DFT results

Calculations on B1 yttrium arsenide with DFT (r2SCAN) yield a λ of 0.10, a partial λ of the lowest three phonon branches relative to λ_tot of 14 %, a superconducting Tc of 0.00 K, a superconducting Tc from anisotropic theory of 0.00 K, a renormalized Sommerfeld coefficient γ0(1 + λep) of 0.39 mJ/(K² mol of formula units) and an electronic density of states N(EF) for both spin directions of 0.08 per eV per atom.